Computed values

crystal  space group  method  result
potassium beryllium protactinium oxide (K₃Be₂PaO₆)  P3̄m1  r²SCAN  electric field gradient Vzz at Be 1.37 ×10²¹ V/m²; (Vxx − Vyy)/Vzz at the Be site 0.00; Be quadrupolar coupling magnitude 1.76 MHz; highest nuclear quadrupole resonance frequency of beryllium 0.878 MHz; electric field gradient Vzz at Pa -17.8 ×10²¹ V/m²; (Vxx − Vyy)/Vzz at the Pa site 0.00
LaMg₂Ga₆ intermetallic  Immm  r²SCAN  electric field gradient Vzz at La 11.9 ×10²¹ V/m²; (Vxx − Vyy)/Vzz at the La site 0.35; La quadrupolar coupling magnitude 59.1 MHz; highest nuclear quadrupole resonance frequency of lanthanum 12.5 MHz; electric field gradient Vzz at Mg -0.78 ×10²¹ V/m²; (Vxx − Vyy)/Vzz at the Mg site 0.58
sodium cerium actinium sulfide (Na₄CeAc₃S₈)  R3̄m  r2SCAN+rVV10  electric field gradient Vzz at Ac 12.5 ×10²¹ V/m²; (Vxx − Vyy)/Vzz at the Ac site 0.26
cesium actinium uranium selenide (Cs₃Ac₃USe₈)  R3̄m  r2SCAN+rVV10  electric field gradient Vzz at Cs -9.74 ×10²¹ V/m²; (Vxx − Vyy)/Vzz at the Cs site 0.16; Cs quadrupolar coupling magnitude 0.808 MHz; highest nuclear quadrupole resonance frequency of cesium 0.173 MHz; electric field gradient Vzz at Ac 16.1 ×10²¹ V/m²; (Vxx − Vyy)/Vzz at the Ac site 0.26